PBEsol gives Heusler Ni2HfAl (Fm-3m) a unit-cell volume of 218.4 Å³ and a number of atoms in the cell of 16. r2SCAN+D3(BJ)-ATM predicts that rhombohedral CsAuF₆ (R-3) has a cell volume (hexagonal axes) of 418.1 Å³, a number of formula units Z of 3 and a volume per atom of 17.42 Å³.